Calculated properties

formula, symmetry, method, result
triclinic Au2C3S3, "P-1, triclinic", GGA-PBEsol, unit-cell volume 277.8 Å³; number of atoms in the cell 16; volume per atom 17.36 Å³
orthorhombic PtRh2Al3, "Cmmm, orthorhombic", PET-OMAD-S (machine-learned potential), unit-cell volume 162.1 Å³; number of atoms in the cell 12; volume per atom 13.51 Å³
Co2AlGe2, P-3m1, DFT-LDA, unit-cell volume 64.19 Å³; number of atoms in the cell 5
trigonal CoHf2Se6, "P-3m1, trigonal", r2SCAN+rVV10, unit-cell volume (Z = 4) 826.2 Å³; volume per atom 22.95 Å³
cubic Tl2BrCl, "Fd-3m, cubic", r2SCAN+rVV10, unit-cell volume 2177 Å³; number of formula units Z 16
tetragonal Y4Au3Li, "P4/mmm, tetragonal", vdW-DF3-opt1, unit-cell volume (8 atoms) 184.1 Å³
orthorhombic SrSiH, "Cmcm, orthorhombic", r2SCAN+rVV10, unit-cell volume 236.9 Å³; number of atoms in the cell 12
tetragonal Mn2IrPtSn2, "P-4m2, tetragonal", PET-OMat-S (machine-learned potential), unit-cell volume 118.1 Å³; number of atoms in the cell 6; volume per atom 19.69 Å³
orthorhombic TlAuSe2, "Cmcm, orthorhombic", r2SCAN meta-GGA, unit-cell volume 528.3 Å³; number of formula units Z 4; volume per atom 33.02 Å³
antifluorite lithia, -, r2SCAN+D3(BJ), unit-cell volume (Z = 4) 96.33 Å³
hexagonal MoRuGe, "P-6m2, hexagonal", r2SCAN meta-GGA, unit-cell volume (Z = 1) 43.46 Å³
orthorhombic HfGe, "Pnma, orthorhombic", r2SCAN meta-GGA, unit-cell volume 144.9 Å³; number of formula units Z 4; volume per atom 18.11 Å³